Simulation summary

the tetragonal NbPd$_3$(101)/hexagonal BN(0001) interface was studied in r2SCAN+rVV10, where its shortest nearest-neighbour distance across the interface equals 2.29 Å and its interfacial dipole energy equals 0.545 eV.
the tetragonal NbP(001)/orthorhombic AlInN$_2$(010) [wurtzite (10-10)] interface was studied in r2SCAN+rVV10, where its shortest nearest-neighbour distance across the interface equals 2.09 Å.
Within r2SCAN+rVV10, Pn-3m Ag2O(100) on P4/nmm BaZrN2(001) is found to have a shortest nearest-neighbour distance across the interface of 2.10 Å and an interfacial dipole energy of 2.73 eV.
the MAX-phase Zr$_2$InN(0001)/cubic Si(111) interface was studied in r2SCAN+rVV10, where its shortest nearest-neighbour distance across the interface equals 2.62 Å.
Within r2SCAN+rVV10, Pm-3m Ni3Si(110) on Ia-3 Lu2O3(110) is found to have a shortest nearest-neighbour distance across the interface of 1.87 Å and an interfacial dipole energy of 1.43 eV.
Within r2SCAN+rVV10, the 413 MAX phase AlTi$_4$N$_3$(0001)/cubic BaZrO$_3$(100) interface is found to have a shortest nearest-neighbour distance across the interface of 2.01 Å and an interfacial dipole energy of 2.60 eV.
Within r2SCAN+rVV10, I41/amd YSi2(001) on Fd-3m C(100) is found to have a shortest nearest-neighbour distance across the interface of 1.90 Å.
the hexagonal MoC(10$\bar{1}$1)/orthorhombic CuSbS$_2$(001) interface was studied in r2SCAN+rVV10, where its shortest nearest-neighbour distance across the interface equals 1.98 Å and its interfacial dipole energy equals -1.09 eV.